First-principles data

CsI₃Pb (I4/mcm); PET-MAD-S 1.6 (machine-learned potential); volume of the unit cell 984.4 Å³; number of atoms in the cell 20
CoRhP (Pnma); DFT (PBE); cell volume 142.1 Å³; number of atoms in the cell 12
Pb₃S₃SnTe (P4/mmm); DFT (PBE); cell volume 229.3 Å³; number of atoms in the cell 8
CaMo₂O₈Zn (I4̄); MACE-MPA-0 (machine-learned potential); unit cell volume (24 atoms) 302.8 Å³; volume per atom 12.62 Å³
SC16 AsGa (Pa3̄); Tersoff (force field); cell volume V 327.8 Å³; number of atoms in the cell 16; volume per atom 20.49 Å³
Al₄CaPd₂Si₂Sr (C2); r2SCAN meta-GGA; volume of the conventional unit cell (20 atoms) 381.4 Å³
CGaNbSc (P6₃mc); r2SCAN meta-GGA; volume of the unit cell 123.4 Å³; number of formula units Z 2
NiBiSe (P213); PET-OMAD-S (machine-learned potential); unit-cell volume (12 atoms) 232.4 Å³
As₂La₄Sn (I4̄2d); r2SCAN+rVV10; conventional cell volume (28 atoms) 832.2 Å³; volume per atom 29.72 Å³
BW₄Y (C2/m); r2SCAN meta-GGA; cell volume V 2375 Å³; number of atoms in the cell 144
Bi₃CsSe₅ (Pnma); vdW-DF-cx; unit-cell volume (36 atoms) 1155 Å³
AgCa₂N (Cmcm); r2SCAN meta-GGA; unit-cell volume (Z = 4) 322.4 Å³
orthorhombic Al₂Mo₃O₁₂; r2SCAN meta-GGA; cell volume V 1036 Å³; number of formula units Z 4; volume per atom 15.23 Å³
SbSe (C2/m); r2SCAN+rVV10; volume of the conventional unit cell 236.3 Å³; number of atoms in the cell 8
BiPtSe (P2₁3); DFT (PBEsol); unit cell volume (Z = 4) 267.8 Å³
LaPt2Al2 (P4/mmm); MACE-MPA-0 (machine-learned potential); volume of the unit cell (5 atoms) 99.63 Å³
CuIr (Pm3̄m); r2SCAN meta-GGA; volume of the unit cell (2 atoms) 25.64 Å³; volume per atom 12.82 Å³
ScSe₂Te₂Y (P2₁); r2SCAN meta-GGA; volume of the unit cell 337.0 Å³; number of formula units Z 2; volume per atom 28.08 Å³
AsHf₄SSi₂ (P6̄m2); MS-PBEl; cell volume V (Z = 1) 151.0 Å³; volume per atom 18.87 Å³
GaIn₂Sb₃ (I4̄m2); PET-OMat-S (machine-learned potential); conventional cell volume 411.8 Å³; number of atoms in the cell 12
Hf₃LiO₆ (Cm); DFT (PBEsol); volume of the conventional unit cell 240.7 Å³; number of formula units Z 2
PtSe₄Ti (C2/m); DFT-LDA; unit cell volume (12 atoms) 242.2 Å³
BiGe₂SbTe₅ (P1); DFT (PBEsol); cell volume V 273.9 Å³; number of atoms in the cell 9
GaNbO₄ (P1̄); MACE-MPA-0 (machine-learned potential); unit cell volume 156.2 Å³; number of atoms in the cell 12
Be₃HgS₂Te₂ (Cm); HISS; cell volume V (Z = 4) 692.0 Å³
CeGe₃V (P6₃/mmc); r2SCAN meta-GGA; conventional cell volume (Z = 2) 186.8 Å³
SnTe₇Y₂ (Cmmm); optB86b-vdW; unit-cell volume 617.0 Å³; number of formula units Z 2; volume per atom 30.85 Å³
Bi₂SbSn (C2/m); optPBE-vdW; unit cell volume (8 atoms) 264.4 Å³
HoMn₉Sc₂ (R3̄m); r2SCAN meta-GGA; unit-cell volume (hexagonal axes, 36 atoms) 615.2 Å³; volume per atom 17.09 Å³
Hf5Ru3 (P4/mmm); r2SCAN meta-GGA; volume of the unit cell 144.2 Å³; number of formula units Z 1; volume per atom 18.02 Å³
B₆Hf₂Lu (R3̄m); DFT (PBEsol); conventional cell volume (hexagonal axes, Z = 3) 271.6 Å³
Be₂Pb₃S₅ (I4/mmm); r2SCAN meta-GGA; unit cell volume (20 atoms) 455.3 Å³